Calculated properties

NiPSe3 (space group R-3) was studied in HSE06+D3 (remark: not the ground state), where its unit cell volume (hexagonal axes, 30 atoms) equals 660.9 Å³ and its volume per atom equals 22.03 Å³. Within HSEsol, MgCu4S3Te2 (space group R3m, no. 160) is found to have a unit-cell volume (hexagonal axes) of 616.3 Å³ and a number of atoms in the cell of 30. Within DFT-HSE06, Ca2ZnNSb (space group P21/m, no. 11) is found to have a cell volume V of 219.9 Å³, a number of atoms in the cell of 10 and a volume per atom of 21.99 Å³. Within MACE-MPA-0 (machine-learned potential), Ti5Ga (space group Cmmm, no. 65) is found to have a cell volume (Z = 2) of 200.3 Å³. La3CoBi (space group R-3m, no. 166) was studied in MACE-MPA-0 (machine-learned potential), where its unit cell volume (hexagonal axes) equals 446.4 Å³ and its number of formula units Z equals 3. Within PW91, CaO is found to have a unit-cell volume (Z = 4) of 112.7 Å³. TiNbIn2 (space group P4/mmm, no. 123) was studied in DFT-r2SCAN, where its volume of the conventional unit cell equals 76.76 Å³, its number of formula units Z equals 1 and its volume per atom equals 19.19 Å³. HfZrInN (space group P-3m1, no. 164) was studied in DFT-HSE06, where its unit cell volume (Z = 2) equals 136.4 Å³. Within GFN1-xTB (tight binding), Ga7AlAs8 (space group P3m1, no. 156) is found to have a conventional cell volume of 379.7 Å³, a number of formula units Z of 1 and a volume per atom of 23.73 Å³. Within revPBE, MoFe2Al (space group Fm-3m, no. 225) (remark: not the ground state) is found to have a conventional cell volume (16 atoms) of 203.5 Å³ and a volume per atom of 12.72 Å³. Within rev-vdW-DF2, ZrHfAg (space group P4/nmm, no. 129) is found to have a cell volume of 122.9 Å³ and a number of atoms in the cell of 6. Within DFT-PBEsol, Al3AsPSb (space group C2221, no. 20) is found to have a conventional cell volume of 575.9 Å³ and a number of formula units Z of 4. Within r2SCAN+rVV10, HgIn2Se4 (space group I-42m, no. 121) is found to have a cell volume V of 396.1 Å³ and a number of formula units Z of 2. Within DFT-r2SCAN, Np12Ir7 (space group R-3, no. 148) is found to have a unit cell volume (hexagonal axes, Z = 3) of 1366 Å³ and a volume per atom of 23.97 Å³. β-ThSiO4 was studied in DFT-r2SCAN, where its volume of the unit cell (Z = 4) equals 298.6 Å³. Within DFT-r2SCAN, CrO (space group I4/mmm, no. 139) is found to have a volume of the unit cell (Z = 2) of 40.80 Å³.